Simulation summary

| Crystal | Space group | Method | Result |
|---|---|---|---|
| LiCdP | R-3m | DFT-r2SCAN | crystallographic density Dx 4.36 g/cm^3; cohesive energy (E_coh) 2.55 eV/atom |
| tetragonal AlGaCdTe4 | I-4, #82 | DFT-r2SCAN | crystallographic density Dx 5.23 g/cm^3; decomposition energy (negative if stable) 19 meV/atom; cohesive energy (E_coh) 2.88 eV/atom |
| cubic Ru3ReNb2Ge2 | Pn-3m, #224 | DFT-r2SCAN | crystallographic density Dx 11.53 g/cm^3; cohesive energy (E_coh) 6.17 eV/atom; N(EF) 0.68 per eV per atom |
| SbAsBr5F3 | P1 | r²SCAN+D4 | crystallographic density Dx 3.79 g/cm^3; decomposition energy (negative if stable) 52 meV/atom |
| LiMgPtSb | F-43m | DFT-r2SCAN | crystallographic density Dx 8.32 g/cm^3; cohesive energy (E_coh) 3.35 eV/atom; N(EF) 0.304 per eV per atom |
| Zn2(NH3)H(BH4)2(NH2) | P1 | DFT-PBE | crystallographic density Dx 1.51 g/cm^3; decomposition energy (negative if stable) 109 meV/atom; cohesive energy (E_coh) 2.99 eV/atom |
| orthorhombic AuSiAs | Cmc2_1, #36 | DFT-r2SCAN | crystallographic density Dx 7.18 g/cm^3; cohesive energy (E_coh) 3.70 eV/atom; N(EF) 0.023 per eV per atom |
| KMnBr2Cl2 | R-3 | DFT-PBE | crystallographic density Dx 2.70 g/cm^3; decomposition energy (negative if stable) 27 meV/atom; cohesive energy (E_coh) 2.92 eV/atom |
| cubic GeP4Br4 | F-43m, #216 | r²SCAN+rVV10 | crystallographic density Dx 2.75 g/cm^3; cohesive energy (E_coh) 2.94 eV/atom |
| trigonal Pt2AgRu | P3m1, #156 | DFT-PBEsol | crystallographic density Dx 16.57 g/cm^3; ⟨dNN⟩ 2.694 Å; lattice constant a 2.735 Å; cell parameter along the c axis 9.270 Å; mean distance d_avg of the 12 nearest atoms from the Pt site 2.772 Å |
| NaOsO3 | Pnma | DFT-r2SCAN | crystallographic density Dx 8.03 g/cm^3; cohesive energy (E_coh) 4.98 eV/atom |
| monoclinic RuMnCl6 | C2, #5 | r²SCAN+rVV10 | crystallographic density Dx 3.36 g/cm^3; decomposition energy (negative if stable) -16 meV/atom; cohesive energy (E_coh) 3.39 eV/atom; N(EF) 0.23 per eV per atom |